DFT results

[r2SCAN+rVV10] MgCuIn (space group F-43m): magnetic moment = 0.00 μB per formula unit
[r2SCAN+rVV10] triclinic SnHPO3·H2O (space group P1, triclinic): total magnetic moment = 0.00 μB per formula unit
[r2SCAN] Ba2Pt2H (space group P-6m2): net magnetic moment = 0.00 μB per formula unit
[r2SCAN+rVV10] BTe (space group P-3): total magnetic moment = 0.00 μB/formula unit
[r2SCAN+rVV10] KZr2(AsO4)3 (space group R-3c): net magnetic moment = 0.00 μB/formula unit
[r2SCAN] tetragonal intermetallic CrFeNi2 (space group P4mm, tetragonal) (remark: another spin order may be lower): total spin moment = 3.48 μB per formula unit
[vdW-DF2] rhombohedral NiF3 (nickel fluoride) (space group R-3, rhombohedral): total spin moment = 1.0 μB per formula unit
[r2SCAN+rVV10] FeAl6Ge4S12 (space group I-43m): net moment m per formula unit = 0.00 μB
[r2SCANh] triclinic ZnFeP2O7 (space group P1, triclinic) (remark: another spin order may be lower): net moment = 4.00 μB/formula unit
[r2SCAN+rVV10] monoclinic Fe2SBr2 (space group Pc, monoclinic) (remark: the magnetic order is undecided): magnetic moment per formula unit = 0.00 μB
[rev-vdW-DF2] cubic HgCr2S4 (mercury chromium sulfide) (space group Fd-3m, cubic): net moment = 6.00 μB/formula unit
[r2SCAN+rVV10] monoclinic Sn3WO6 (tin tungsten oxide) (space group C2/c, monoclinic): magnetic moment = 0.00 μB per formula unit
[mTASK] K6Fe2O5 (space group Cm): net magnetic moment = 0.00 μB per formula unit
[r2SCAN+U] hexagonal CsCrF4 (cesium chromium fluoride) (space group P-62m, hexagonal): magnetic moment = 0.00 μB/formula unit
[r2SCAN] tetragonal intermetallic NbNiPd2 (space group I4/mmm, tetragonal): magnetic moment = 0.00 μB per formula unit
[PBE] orthorhombic Ti6BiSb (titanium bismuth antimonide) (space group Pmna, orthorhombic): magnetic moment = 0.00 μB per formula unit